Computed values

Formula	Symmetry	Theory	Reflectance (450 nm) [%]	Reflectance (550 nm) [%]	Reflectance (633 nm) [%]	Reflectance (650 nm) [%]
Ti3PdO	I4/mcm	DFT-r2SCAN	52	49	53	54